Computed values

compound; symmetry; case; theory; remark; E_f [eV atom⁻¹]
Al1 C2 Nb5; P-6m2; -; OFR2; doubtful: it includes the strain energy of another functional's geometry; -0.46
CdSTe (Te content 75%); P63mc; randomly substituted solid solution; r2SCAN+rVV10; -; -0.56
Br6 Cs1 Os1; R-3m; -; vdW-DF2; -; -0.90
Li1 Na2 P1 Se4; I-4; -; PBEsol; -; -0.74
Mn1 Pt6 W1; P4/mmm; -; r2SCAN; -; -0.35
Ag2 Mg1 Sn1; P4/mmm; -; rev-vdW-DF2; doubtful: it includes the strain energy of another functional's geometry; -0.06
Ca2RuRhSi2; P-4m2; -; r2SCAN; -; -0.83
In1 N6 W2 Y1; Pmmm; -; r2SCAN; -; -0.51
Cd1 Ga4 Sb4 Se1; R3m; -; r2SCAN+rVV10; -; -0.30
NbS2H; R3m; -; HSE06+D3(BJ); -; -1.07
Bi2 F11 La1; Ibam; -; r2SCAN; -; -2.81
FePdF6; R-3; -; PBEsol; -; -1.65
(H3O)Cr(H5O2)F5·2H2O; Pc; -; r2SCAN+U+rVV10; -; -1.56
Cu2ZnO2; Pca21; -; r2SCAN; -; -0.90
Ag1 Al1 O8 Te2; C2/m; -; RPA@r2SCAN; -; -1.28
Cr3Al2Ge4; Fdd2; -; r2SCAN; -; 0.03